Formula; Symmetry; Theory; Field gradient Vzz (Zn) [×10²¹ V/m²]; Field gradient's asymmetry (Zn); Quadrupole coupling size (Zn) [MHz]; Highest NQR line (Zn) [MHz]; Field gradient Vzz (In) [×10²¹ V/m²]; Field gradient's asymmetry (In)
Y8Zn2In; C2/m; r2SCAN; 0.47; 0.98; 1.38; 0.366; -5.73; 0.23